DFT results

compound & symmetry & system & theory & remark & result \\
\hline
Hf$_7$CeO$_{16}$ & P1 & electrons in the conduction band & r²SCAN + SOC & The undoped crystal's own electrons and holes change the coefficient by 10 μV/K or more up to 10¹⁸ per cm³ at 900 K, and the second set's often at heavier doping and lower temperature too. Those values hang on the gap, and on giving electrons and holes the same relaxation time. r2SCAN usually makes a gap too narrow. HSE06 gives these bands a gap of 3.56 eV; The electrons are so heavy that they may hop rather than move in bands, which the calculation assumes & thermopower at room temperature for a doping level of 1e+18 cm⁻³ -770 μV K⁻¹; thermopower at room temperature for a doping level of 1e+19 cm⁻³ -572 μV K⁻¹; thermopower at room temperature for a doping level of 1e+20 cm⁻³ -372 μV K⁻¹; thermopower at room temperature for a doping level of 1e+21 cm⁻³ -164 μV K⁻¹ \\
Nb$_4$Ti$_2$C$_3$Sb$_3$ & C2/c & - & DFT-r2SCAN & - & nearest-neighbour Ti–C distance 2.17 angstrom; nearest-neighbour Nb–C distance 2.21 angstrom; nearest-neighbour Ti–Sb distance 2.86 angstrom \\
kyawthuite (BiSbO4) & C2/c & Sb on Bi's site, in the growth that favours it most & r²SCAN with HSE06 band edges & - & defect formation energy at the valence band maximum (q = 0) -0.04 eV \\
RuMnCaO$_6$ & P312 & - & r²SCAN+U & - & mass density 4.45 g/cm³ \\
MnNi5Zn2 & I4/mmm & - & DFT-r2SCAN & - & zz component of the Mn electric-field-gradient tensor in its principal axis system -0.59 ×10²¹ V/m²; quadrupole asymmetry parameter for manganese 0.00; magnitude of the Mn quadrupole coupling constant 4.69 MHz; maximum manganese nuclear quadrupole resonance (NQR) frequency 1.41 MHz; zz component of the Zn electric-field-gradient tensor in its principal axis system -1.31 ×10²¹ V/m²; quadrupole asymmetry parameter for zinc 0.00 \\
Zn$_4$AgBa$_2$Ge$_3$ & P$\bar{4}$m2 & - & DFT-r2SCAN & metallic, and in good metals electrons carry most of the heat & bulk modulus divided by modulus of rigidity 2.14; v$_l$ 3.83 km s⁻¹; S-wave velocity V$_S$ 2.06 km s⁻¹; mean sound velocity v$_m$ 2.29 km s⁻¹; T$_D$ 245 K; lower limit of lattice thermal conductivity 0.57 W/(m·K) \\
C$_{12}$H$_{10}$O$_2$S$_2$ & P2$_1$/c & - & r²SCAN+rVV10 shifted to the HSE06 gap & - & refractive index in the long-wavelength limit 1.87; high-frequency relative permittivity 3.49; real refractive index (589 nm) 1.94; Δn(λ → ∞) 0.263; birefringence at 589 nm 0.284; V-number 16 \\
Pt$_9$NiMn$_2$ & P$\bar{3}$m1 & ε$_{biax}$ = +1.6% in the (0001) plane & DFT-r2SCAN & - & lowest zone-center optical phonon frequency (negative if imaginary) -73.61 cm⁻¹ \\
NiMnSe$_2$O$_8$(10$\bar{1}$1) surface & P$\bar{3}$m1 & terminated by a half-occupied layer of Ni over 2 O, from the bulk band edges & DFT-HSE06 & - & surface electron affinity 5.2 eV \\
In$_4$RuCa & Pmma & - & DFT-r2SCAN & - & interband ε$_2$ at 0.5 eV 34; interband ε$_2$ at 0.75 eV 21; interband ε$_2$ at 1 eV 17; interband ε$_2$ at 1.25 eV 21; interband ε$_2$ at 1.5 eV 29; interband ε$_2$ at 2 eV 25 \\
La2MnPd3P4 & P-4m2 & - & PBEsol+DMFT & not the ground state & long-time d-shell moment in the paramagnet (maximum over sites) 3.280 Bohr magnetons; max. d-shell μ$_{inst}$ 3.480 Bohr magnetons \\
Cr$_2$Ra$_2$CsF$_{11}$ & I4/mmm & - & r²SCAN+U & - & enthalpy of formation -3.5 eV atom⁻¹ \\
IrMgO$_4$ & Pnc2 & - & DFT-r2SCAN & - & V/N 11 Å³/atom \\
Np$_2$SrF$_{11}$ & Ibam & - & DFT-r2SCAN & - & electronic density of states N(E$_F$) with SO coupling 0.73 per eV per atom \\
Fe3Cu4 & R3 & +4.5% biaxial strain in the (10-10) plane & DFT-r2SCAN & - & DOS near E$_F$ (about ±0.2 eV) 0.611 states/eV per atom; spin polarization near the Fermi level -53.21 %; maximum local spin moment 2.947 Bohr magnetons \\
TiRh$_2$CoO$_6$ & R3 & - & DFT-HSE06 & - & largest unsigned sphere-projected magnetic moment among cobalt sites 2.56 Bohr magnetons \\
Ag2MgSiS4 & I-4 & P on Si's site & r²SCAN with HSE06 band edges & - & zero-phonon line energy E$_{ZPL}$ for capture of a hole by the defect with charge 0 2.18 eV; d$_{FC}$ (hole capture, initial charge state 0) 0.76 eV; mean phonon energy ħω for hole capture at q = 0 33 meV; lower bound on the HR factor for hole capture at charge 0 22.9; crossing-point barrier for nonradiative multiphonon hole capture by the center in charge state 0 0.65 eV; PL band maximum ħω_max for radiative capture of a VBM hole in charge state 0 1.41 eV \\
Mg$_2$Cs$_2$SbAs & P4mm & - & r²SCAN+rVV10 shifted to the HSE06 gap & - & theoretical absorption onset relative to the band gap 0.36 eV; direct absorption onset at α = 10 μm⁻¹ 2.73 eV; direct contribution to the absorption coefficient at 589 nm 1.9 per μm; ideal solar cell efficiency η (thickness L = 0.5 μm, direct absorption) 20.3 % \\
Ta2GaCl6 & C2/m & - & DFT (LDA) & - & DOS near E$_F$ (about ±0.2 eV) 0.186 states/eV per atom \\
SrPo & Fm-3m & - & HSE06+D3 & - & net magnetization 0.0 μ_B/atom \\
GaP(110)/ilmenite-type CaSnO$_3$(01$\bar{1}$2) & - & - & r²SCAN+rVV10 & - & ideal work of separation (W$_{sep}$) 1.23 J m-2; shortest interatomic distance across the interface 1.91 angstrom; interfacial dipole 1.76 eV \\
SrTiO3 & P21/m & - & DFT-r2SCAN & - & vib. free energy (50 K) 65 meV/atom; vib. free energy (100 K) 63 meV/atom; vib. free energy (200 K) 52 meV/atom; vib. free energy (298 K) 34 meV/atom; vib. free energy (600 K) -58 meV/atom; vib. free energy (1000 K) -235 meV/atom \\
Zn$_3$Cu$_2$Ni$_3$ & Immm & - & DFT-r2SCAN & - & mass density 8.97 g/cm³ \\
SnCr$_2$SrO$_6$ & R3 & - & r²SCAN+U & - & phonon cutoff frequency 720 cm⁻¹; ω$_{LO}$,max at Γ 718 cm⁻¹; mean vibrational frequency 367 cm⁻¹; Θ$_D$ from the first moment of the phonon DOS 705 K; max. phononic bandgap width 34 cm⁻¹; zero-point energy correction 68.3 meV/atom \\